r²SCAN predicts that full-Heusler LiIrGa2 has a magnetic moment per atom of 0.0 μB per atom.
r²SCAN predicts that CaSe2 (I4/mcm) has a magnetic moment per atom of 0.0 μB per atom.
r²SCAN gives Ni6SnSe2 (I4mm) a magnetic moment per atom of 0.0 μB per atom.
r²SCAN+U gives RaCaFe4O8 (P-31m) a magnetic moment per atom of 0.0 μB per atom.
r²SCAN+rVV10 gives KS2O3 (Cc) a magnetic moment per atom of 0.0 μB per atom.
HSE06 gives V2MoS2Se4 (P3m1) a magnetic moment per atom of 0.2 μB per atom.
r²SCAN gives MnPd6Tl (I4mm) (remark: the magnetic order is undecided) a magnetic moment per atom of 0.6 μB per atom.
r²SCAN+U predicts that Ca2CoTeO6 (P21/c) has a magnetic moment per atom of 0.0 μB per atom.
r²SCAN+U gives Li6Ce4F19 (I23) a magnetic moment per atom of 0.1 μB per atom.
r²SCAN+U gives CuGaCrO4 (Imma) a magnetic moment per atom of 0.0 μB per atom.
r²SCAN gives pyrochlore praseodymium zirconate (remark: 4f moments left out) a magnetic moment per atom of 0.0 μB per atom.
r²SCAN predicts that AlGeO3 (P-31m) has a magnetic moment per atom of 0.0 μB per atom.
vdW-DF-C09 gives Ir2CoPdSi2 (P3m1) a magnetic moment per atom of 0.1 μB per atom.
HSE03 predicts that Co3Pd2Ge3 (P3m1) has a magnetic moment per atom of 0.6 μB per atom.
r²SCAN gives LuMg2Cr3S8 (R-3m) a magnetic moment per atom of 0.0 μB per atom.
r²SCAN+U+rVV10 predicts that Na3Tl3CrBr8 (C2/m) has a magnetic moment per atom of 0.3 μB per atom.